Task: estimate the BLYP result for zinc-blende GaP (space group F-43m).
Answer: volume of the unit cell (8 atoms) 175.4 Å³